First-principles data

* ZrFeH (Pmma, No. 51): PBEsol+DMFT Sommerfeld constant 14.898 mJ/(mol K²)
* Zr2RhIrGe2 (Pmc21): DFT (r2SCAN) E_hull 0.0 meV per atom, cohesive energy E_c 6.27 eV per atom, density of states at the Fermi level 0.60 per eV per atom, Sommerfeld parameter γ from the bare DOS at E_F 8.46 mJ/(mol K²), mass per unit volume 10.3 g/cm³, formation energy per atom including spin-orbit coupling -0.988 eV per atom
* ZrV2Se4 (Cm): DFT (r2SCAN) entropy of lattice vibrations at 50 K 19.6 J/(mol K), entropy of lattice vibrations at 100 K 73.5 J/(mol K), entropy of lattice vibrations at 200 K 166.6 J/(mol K), entropy of lattice vibrations at 298 K 230.3 J/(mol K), entropy of lattice vibrations at 600 K 348.6 J/(mol K), entropy of lattice vibrations at 1000 K 436.8 J/(mol K)
* CaNiSi2 (P63/mmc, No. 194): PBEsol+DMFT Sommerfeld constant 2.908 mJ/(mol K²)
* SrZnAs2 (I4/mmm, No. 139): DFT (r2SCAN) E_hull 54 meV per atom, cohesive energy E_c 3.05 eV per atom, density of states at the Fermi level 0.18 per eV per atom, Sommerfeld parameter γ from the bare DOS at E_F 1.72 mJ/(mol K²), mass per unit volume 5.50 g/cm³
* amorphous W49Ni30N21: DFT (r2SCAN) (remark: a learned potential made the glass) density of states at the Fermi level 0.60 per eV per atom, γ_band 1.7 ×10⁻⁴ k_B/K per atom
* HfTiZrNi4Si4 (Imm2, No. 44): PBEsol+DMFT Sommerfeld constant 3.54 mJ/(mol K²)
* Ba2Sb2Te (I4/mmm): r2SCAN+rVV10 E_hull 64 meV per atom, cohesive energy E_c 3.83 eV per atom, density of states at the Fermi level 0.17 per eV per atom, Sommerfeld parameter γ from the bare DOS at E_F 2.05 mJ/(mol K²), mass per unit volume 5.89 g/cm³, formation energy per atom including spin-orbit coupling -1.322 eV per atom
* Rh2NiGe(110) (Fm-3m, No. 225), 6.2 Å thick film: PBEsol+DMFT Sommerfeld constant 17.288 mJ/(mol K²)
* TiIrPtZn (F-43m, No. 216): DFT (r2SCAN) E_hull 103 meV per atom, cohesive energy E_c 5.49 eV per atom, density of states at the Fermi level 0.77 per eV per atom, Sommerfeld parameter γ from the bare DOS at E_F 7.28 mJ/(mol K²), mass per unit volume 14.31 g/cm³, formation energy per atom including spin-orbit coupling -0.732 eV per atom
* CaScAg6 (C2/m, No. 12): DFT (r2SCAN) E_hull 67 meV per atom, cohesive energy E_c 3.08 eV per atom, density of states at the Fermi level 0.47 per eV per atom, Sommerfeld parameter γ from the bare DOS at E_F 8.80 mJ/(mol K²), mass per unit volume 7.94 g/cm³
* Ni2In (Fd-3m, No. 227): PBEsol+DMFT Sommerfeld constant 17.217 mJ/(mol K²)